We ran r²SCAN on RaPbGe [Pnma] and found that its density is 7.55 g/cm^3, its energy relative to the most stable decomposition products is 47 meV per atom and its crystal binding energy relative to isolated atoms is 3.23 eV per atom.
When Tm6CoBi2 [P-62m] is calculated with r²SCAN, the density is 10.43 g/cm^3 and the DOS(EF) is 0.47 per eV per atom.
We ran r²SCAN on Ti₃Zn₂Ga [P4/mmm] and found that its density is 6.18 g/cm^3, its energy relative to the most stable decomposition products is 32 meV per atom, its crystal binding energy relative to isolated atoms is 3.65 eV per atom and its DOS(EF) is 0.41 per eV per atom.
When NbMoTe₄ [P3̄m1] is calculated with r2SCAN+rVV10, the density is 7.289 g/cm^3, the mean nearest-neighbour distance is 2.763 Å, the unit cell dimension a is 3.617 Å, the lattice parameter c is 28.12 Å and the mean bond length between the Te site and its 3 nearest neighbours is 2.763 Å.
We ran r2SCAN+rVV10 on amorphous Se₀.₄₈Te₀.₃Ge₀.₂₂ (remark: a learned potential made the glass) and found that its density is 4.684 g/cm^3, its tensile modulus is 15.544 GPa, its mean coordination number (MCN) is 2.480, its average bond distance is 2.490 Å and its formation energy E_f is -0.080 eV per atom.
We ran r²SCAN on CaAg2Sn2 [I4/mmm] and found that its density is 6.69 g/cm^3.
When CTe₂ (carbon ditelluride) [R3̄m] is calculated with HSE06+D3, the density is 3.679 g/cm^3, the mean nearest-neighbour distance is 1.891 Å, the unit cell dimension a is 7.284 Å, the lattice parameter c is 7.874 Å and the average distance from the Te site to the atoms in its nearest-neighbour shell is 1.891 Å.
When As₂Se₃ (arsenic(III) selenide) [Pnma] is calculated with r2SCAN+D4, the density is 5.10 g/cm^3 and the energy relative to the most stable decomposition products is 37 meV per atom. Measurements on As2Se3 (amorphous) find a density of 4.63 g/cm³.
When Sc₂VFe₃ [P6₃/mmc] is calculated with r²SCAN, the density is 5.59 g/cm^3, the energy relative to the most stable decomposition products is 5 meV per atom, the crystal binding energy relative to isolated atoms is 4.58 eV per atom and the DOS(EF) is 0.74 per eV per atom.
When Mn₄N₃ [Cmmm] is calculated with r²SCAN, the density is 6.14 g/cm^3, the energy relative to the most stable decomposition products is 29 meV per atom, the crystal binding energy relative to isolated atoms is 4.45 eV per atom and the DOS(EF) is 0.32 per eV per atom.
When amorphous Ta₀.₈₄W₀.₁₆O₂.₅₈ is calculated with r2SCAN+rVV10 (remark: a learned potential made the glass), the density is 6.88 g/cm^3.
When YGa₂Ge₂ [I4/mmm] is calculated with r²SCAN, the density is 6.114 g/cm^3, the mean nearest-neighbour distance is 2.658 Å, the unit cell dimension a is 4.780 Å, the lattice parameter c is 8.883 Å and the mean bond length between the Y site and its 18 nearest neighbours is 3.405 Å.
When TiSn₂O₄ [P4₂/mbc] is calculated with r²SCAN, the density is 5.38 g/cm^3, the energy relative to the most stable decomposition products is 22 meV per atom and the crystal binding energy relative to isolated atoms is 5.43 eV per atom.
When ScRhTe3 [Cm] (no spin) is calculated with r2SCAN+rVV10, the density is 6.85 g/cm^3, the crystal binding energy relative to isolated atoms is 4.42 eV per atom and the DOS(EF) is 0.364 per eV per atom.
We ran r2SCAN+rVV10 on Ag₂CrO₄ (silver(I) chromate) [Pnma] and found that its density is 5.88 g/cm^3, its energy relative to the most stable decomposition products is 9 meV per atom and its crystal binding energy relative to isolated atoms is 4.26 eV per atom. As measured, Ag2CrO4 (Pnma) has a density of 5.6 g/cm³.
When MnFeGe [Pnma] is calculated with r²SCAN, the density is 7.63 g/cm^3, the crystal binding energy relative to isolated atoms is 4.08 eV per atom and the DOS(EF) is 0.311 per eV per atom.
We ran r2SCAN+rVV10 on ordered Sn₀.₅Si₀.₅As [P3m1] and found that its density is 4.73 g/cm^3, its energy relative to the most stable decomposition products is 118 meV per atom and its crystal binding energy relative to isolated atoms is 3.59 eV per atom.
When amorphous silicon aluminum oxynitride (Al/(Si+Al) = 0.31, N/(N+O) = 0.24) is calculated with a learned potential, the density is 2.614 g/cm^3, the total atom concentration is 78.178 atoms/nm³ and the mean cationic coordination number is 4.053.
We ran r2SCAN+rVV10 on RbAuTe₂ [P4/mbm] and found that its density is 6.43 g/cm^3, its energy relative to the most stable decomposition products is -21 meV per atom and its crystal binding energy relative to isolated atoms is 3.01 eV per atom.
When BaC₄O₄ (barium squarate) [I4/mcm] is calculated with r2SCAN+rVV10, the density is 3.35 g/cm^3, the energy relative to the most stable decomposition products is 327 meV per atom and the crystal binding energy relative to isolated atoms is 6.23 eV per atom.
We ran HSE06 on La₂SnSe [R3̄m] and found that its density is 6.14 g/cm^3 and its energy relative to the most stable decomposition products is 49 meV per atom.
When BiCoGaO₆ [P2₁] is calculated with r2SCAN+U+rVV10, the density is 6.26 g/cm^3 and the energy relative to the most stable decomposition products is 84 meV per atom.
When Na₂Sr₉Ni₄O₁₈ [P321] is calculated with r²SCAN, the density is 5.23 g/cm^3, the energy relative to the most stable decomposition products is 11 meV per atom and the crystal binding energy relative to isolated atoms is 4.88 eV per atom.
We ran r2SCAN+rVV10 on 60.1SiO2-28B2O3-11.9P2O5 glass (mol%) (remark: a learned potential made the glass) and found that its density is 2.136 g/cm^3, its tensile modulus is 42.612 GPa, its mean cationic coordination number ⟨CN⟩ is 3.638, its average bond distance is 1.520 Å and its formation energy E_f is -2.660 eV per atom.